First-principles data

Ca4RhAu (space group C2/c)
functional: r2SCAN
plasma frequency: 2.69 eV
root-mean-square Fermi velocity: 3.82 ×10⁵ m/s
ρ·λ: 27.6 ×10⁻¹⁶ Ω m²
minimum plasma energy ħω_p: 2.45 eV
maximum Drude plasma frequency: 3.08 eV
resistivity scaling figure of merit ρλ for the best axis: 21.5 ×10⁻¹⁶ Ω m²

anti-K2NiF4-type Ca4Bi2O, substitutional C on the Bi site (CBi), in the growth limit that most favours this defect
functional: r²SCAN+rVV10 with HSE06 band edges
E_form (EF at midgap): 2.30 eV

YSc7C6 (space group R3)
functional: HSE06
computed Eg: 1.0 eV

Ca3SeO6 (space group R-3), conduction-band electrons
functional: HSE06 + spin-orbit coupling
thermoelectric power (TEP) at 600 K with doping of 1e+18 per cubic centimetre: -546 μV/K
thermoelectric power (TEP) at 600 K with doping of 1e+19 per cubic centimetre: -349 μV/K
thermoelectric power (TEP) at 600 K with doping of 1e+20 per cubic centimetre: -168 μV/K
thermoelectric power (TEP) at 600 K with doping of 1e+21 per cubic centimetre: -50 μV/K

Na2H4ScO4Cl (space group P4/nmm)
functional: MACE-MPA-0+D3(BJ) (machine-learned potential)
E_f: -1.9 eV per atom

non-crystalline germanium-selenium-sulfur (11 at.% Ge, 81 at.% Se and 8 at.% S)
functional: r²SCAN with HSE06's shift
remark: a learned potential made the glass
index of refraction at 1550 nm: 2.486

MoCrFe4 (space group F-43m)
functional: r2SCAN
intensity reflection coefficient at 450 nm: 56 %
intensity reflection coefficient at 550 nm: 65 %
intensity reflection coefficient at 633 nm: 63 %
intensity reflection coefficient at 650 nm: 63 %

ordered Hf0.5Zr0.5CuGa (space group P-6m2)
functional: r2SCAN
magnetic moment: 0.0 Bohr magnetons per atom

Y2Pt9Ge (space group P4/mmm)
functional: r2SCAN
lightness in the CIE L*a*b* color space: 79
CIE a*: 0.00
b* (CIELAB color): -4
CIE 1976 a,b chroma: 4

KTlZrTe3 (space group P21/m)
functional: HSE06
computed Eg: 0.7 eV

ordered PbSnMg0.5Cd0.5S3 (space group C2)
functional: HSE06
computed Eg: 0.9 eV

CrMn2Ni (space group Fm-3m)
functional: r2SCAN
remark: doubtful
E_f: 0.2 eV per atom

NaZn2(HPO4)(PO4) (space group P-1)
functional: r2SCAN
∂Eg/∂p: 52.1 meV/GPa
computed volume deformation potential of the band gap aV: -2.30 eV
computed V(∂Eg^dir/∂V): -2.35 eV
bulk modulus of elasticity: 44.2 GPa

Sc5AgS8 (space group F-43m), (111) plane strained biaxially by -0.5%
functional: PBEsol
average volume per atom: 21 Å³/atom

half-Heusler YNiSb (110)/pyrochlore Ca2Nb2O7 (110) interface
functional: r²SCAN+rVV10
W_sep: 0.881 J/m^2
smallest cross-interface atomic separation: 1.96 Å
interface dipole potential: 0.519 eV

Al3PAsSb (space group C222), N substituting for As, 12.5% N
functional: PBEsol0
computed maximum gap around the Fermi energy: 2.058 eV
computed energy gap between occupied and unoccupied states: 2.058 eV